Crystal  Symmetry  Theory  Remark  Result
Sb$_4$Se$_3$  R-3m  HSE06 + SOC  -  undoped carriers of each sign (300 K) 1.4e+20 per cm³; undoped carriers of each sign (600 K) 1.5e+20 per cm³; undoped carriers of each sign (900 K) 1.8e+20 per cm³
ordered BeGeAs$_{1.5}$P$_{0.5}$  C2  HSE06 + SOC  -  undoped carriers of each sign (600 K) 1.7e+14 per cm³; undoped carriers of each sign (900 K) 2.2e+16 per cm³
Hg3CdSe4  Pmn21  r2SCAN + SOC  The undoped crystal's own electrons and holes change the coefficient by 10 μV/K or more up to 10¹⁹ per cm³ at 300 K, up to 10²⁰ at 600 K and up to 10²⁰ at 900 K, and the second set's often at heavier doping and lower temperature too. Those values, of which some even have their sign reversed, hang on the gap, and on giving electrons and holes the same relaxation time. r2SCAN can close a real gap. HSE06 gives these bands a gap of 0.21 eV  undoped carriers of each sign (300 K) 1.3e+18 per cm³; undoped carriers of each sign (600 K) 4.7e+18 per cm³; undoped carriers of each sign (900 K) 1.1e+19 per cm³
Pt$_2$CuAl  P4/mmm  r2SCAN + SOC  The undoped crystal's own electrons and holes change the coefficient by 10 μV/K or more up to 10²¹ per cm³ at 300 K, up to 10²¹ at 600 K and up to 10²¹ at 900 K, and the second set's often at heavier doping and lower temperature too. Those values hang on the overlap, and on giving electrons and holes the same relaxation time  undoped carriers of each sign (300 K) 2e+21 per cm³; undoped carriers of each sign (600 K) 2e+21 per cm³; undoped carriers of each sign (900 K) 2.1e+21 per cm³
Cu$_2$HgGeTeS$_3$  Cm  r2SCAN + SOC  The undoped crystal's own electrons and holes change the coefficient by 10 μV/K or more up to 10¹⁸ per cm³ at 300 K, up to 10¹⁹ at 600 K and up to 10²⁰ at 900 K, and the second set's often at heavier doping and lower temperature too. Those values, of which some even have their sign reversed, hang on the gap, and on giving electrons and holes the same relaxation time. r2SCAN usually makes a gap too narrow. HSE06 gives these bands a gap of 0.80 eV  undoped carriers of each sign (300 K) 1.2e+17 per cm³; undoped carriers of each sign (600 K) 3.1e+18 per cm³; undoped carriers of each sign (900 K) 1.5e+19 per cm³
BaCaTe2  R-3m  r2SCAN + SOC  -  undoped carriers of each sign (900 K) 4.1e+15 per cm³
PdSnS  Pca2$_1$  r2SCAN + SOC  The undoped crystal's own electrons and holes change the coefficient by 10 μV/K or more up to 10¹⁹ per cm³ at 300 K, up to 10²⁰ at 600 K and up to 10²⁰ at 900 K, and the second set's often at heavier doping and lower temperature too. Those values, of which some even have their sign reversed, hang on the gap, and on giving electrons and holes the same relaxation time. r2SCAN usually makes a gap too narrow. HSE06 gives these bands a gap of 0.33 eV  undoped carriers of each sign (300 K) 6.4e+17 per cm³; undoped carriers of each sign (600 K) 1.4e+19 per cm³; undoped carriers of each sign (900 K) 5.6e+19 per cm³
CsS3  P-1  r2SCAN + SOC  -  undoped carriers of each sign (900 K) 7.6e+15 per cm³
Hg$_2$ZnS$_3$  P3m1  HSE06 + SOC  -  undoped carriers of each sign (600 K) 1.9e+15 per cm³; undoped carriers of each sign (900 K) 8.1e+16 per cm³
ordered Sn$_{0.125}$Ge$_{0.875}$Te  R3m  HSE06 + SOC  -  undoped carriers of each sign (300 K) 2.5e+14 per cm³; undoped carriers of each sign (600 K) 1.8e+17 per cm³; undoped carriers of each sign (900 K) 2.5e+18 per cm³
BiAuOS  C2/m  r2SCAN + SOC  The undoped crystal's own electrons and holes change the coefficient by 10 μV/K or more up to 10²⁰ per cm³ at 300 K, up to 10²⁰ at 600 K and up to 10²⁰ at 900 K, and the second set's often at heavier doping and lower temperature too. Those values hang on the overlap, and on giving electrons and holes the same relaxation time. r2SCAN can close a real gap. HSE06 gives these bands a gap of 0.03 eV  undoped carriers of each sign (300 K) 4.7e+19 per cm³; undoped carriers of each sign (600 K) 6.1e+19 per cm³; undoped carriers of each sign (900 K) 8.2e+19 per cm³
Ge2AsS2  C2/m  HSE06 + SOC  -  undoped carriers of each sign (300 K) 2e+21 per cm³; undoped carriers of each sign (600 K) 2e+21 per cm³; undoped carriers of each sign (900 K) 2e+21 per cm³
2H-AgInO2  P63/mmc  r2SCAN + SOC  The undoped crystal's own electrons and holes change the coefficient by 10 μV/K or more up to 10¹⁸ per cm³ at 600 K and up to 10¹⁹ at 900 K, and the second set's often at heavier doping and lower temperature too. Those values, of which some even have their sign reversed, hang on the gap, and on giving electrons and holes the same relaxation time. r2SCAN usually makes a gap too narrow. HSE06 gives these bands a gap of 1.64 eV  undoped carriers of each sign (600 K) 1.3e+17 per cm³; undoped carriers of each sign (900 K) 2.3e+18 per cm³
Tb$_2$MgGe$_2$  P4/mbm  r2SCAN + SOC  The undoped crystal's own electrons and holes change the coefficient by 10 μV/K or more up to 10²¹ per cm³ at 300 K, up to 10²¹ at 600 K and up to 10²¹ at 900 K, and the second set's often at heavier doping and lower temperature too. Those values hang on the overlap, and on giving electrons and holes the same relaxation time. r2SCAN can close a real gap. In the DFT code and without spin-orbit coupling, HSE06 gives these bands no gap  undoped carriers of each sign (300 K) 1e+21 per cm³; undoped carriers of each sign (600 K) 1.1e+21 per cm³; undoped carriers of each sign (900 K) 1.2e+21 per cm³
Y$_2$GeTaN$_5$  Cmc2$_1$  r2SCAN + SOC  The undoped crystal's own electrons and holes change the coefficient by 10 μV/K or more up to 10¹⁸ per cm³ at 600 K and up to 10¹⁹ at 900 K, and the second set's often at heavier doping and lower temperature too. Those values, of which some even have their sign reversed, hang on the gap, and on giving electrons and holes the same relaxation time. r2SCAN usually makes a gap too narrow. HSE06 gives these bands a gap of 1.14 eV  undoped carriers of each sign (300 K) 8.3e+13 per cm³; undoped carriers of each sign (600 K) 1.1e+17 per cm³; undoped carriers of each sign (900 K) 1.8e+18 per cm³
Sc$_2$Rh$_5$AlB$_2$  P4/mbm  r2SCAN + SOC  The undoped crystal's own electrons and holes change the coefficient by 10 μV/K or more up to 10²¹ per cm³ at 300 K, up to 10²¹ at 600 K and up to 10²¹ at 900 K, and the second set's often at heavier doping and lower temperature too. Those values hang on the overlap, and on giving electrons and holes the same relaxation time. r2SCAN can close a real gap. HSE06 gives these bands no gap  undoped carriers of each sign (300 K) 1.3e+21 per cm³; undoped carriers of each sign (600 K) 1.4e+21 per cm³; undoped carriers of each sign (900 K) 1.5e+21 per cm³